[r2SCAN+U] Fe3O4 [I212121]: unit cell volume (Z = 8) = 605.4 Å³, volume per atom = 10.81 Å³
[SevenNet-l3i5 (machine-learned potential)] Al5Ni4 [I4/mmm]: unit cell volume (18 atoms) = 226.8 Å³, volume per atom = 12.60 Å³
[LDA] Y2Ba3S6 [I4/mmm]: unit cell volume = 625.8 Å³, number of formula units Z = 2, volume per atom = 28.45 Å³
[LDA] LiRuAl2 [Fm-3m]: unit cell volume (16 atoms) = 207.9 Å³, volume per atom = 12.99 Å³
[PBE+U] V2NiFeO8 [C2/m]: unit cell volume = 573.1 Å³, number of atoms in the cell = 48
[GGA-PBEsol] WMoAgLaO8 [I-4]: cell volume (24 atoms) = 327.6 Å³
[r²SCAN] InY3O6 [Ia-3]: volume of the unit cell = 1160 Å³, number of formula units Z = 8
[PET-OMat-S+D3(BJ) (machine-learned potential)] barium triselenide [P4/mbm]: volume of the conventional unit cell = 214.7 Å³, number of formula units Z = 2
[GGA-PBE] Ga2PSb [R3m]: unit-cell volume (hexagonal axes) = 606.9 Å³, number of formula units Z = 6
[PET-OMAD-S (machine-learned potential)] zinc tungsten oxide [C2]: unit cell volume (Z = 8) = 548.8 Å³
[PET-OMAD-S (machine-learned potential)] CaCd2Zn2S5 [R3m]: unit-cell volume (hexagonal axes, Z = 3) = 700.8 Å³
[PET-OMat-S (machine-learned potential)] PbZn3Te4 [P-43m]: unit-cell volume = 272.9 Å³, number of formula units Z = 1
[GGA-PBEsol] AgNi2V [P4/mmm]: unit cell volume = 50.10 Å³, number of formula units Z = 1, volume per atom = 12.52 Å³
[r²SCAN] PdY8 [P-62m]: unit cell volume = 274.7 Å³, number of formula units Z = 1
[r2SCAN+rVV10+SOC] RuRh2Al3 [P4/mmm]: volume of the unit cell = 78.80 Å³, number of atoms in the cell = 6
[r2SCAN+rVV10] ReCsF4 [I4/mcm]: unit cell volume = 475.2 Å³, number of formula units Z = 4